DFT results

compound	symmetry	functional	result
orthorhombic Cs2MnPo2	Ibam, #72	r2SCAN+rVV10	volume of the conventional unit cell 912.0 Å³; number of atoms in the cell 20
rhombohedral Cs3KO2	R-3m, #166	HSE06 hybrid DFT	unit cell volume (hexagonal axes, 36 atoms) 1208 Å³; volume per atom 33.56 Å³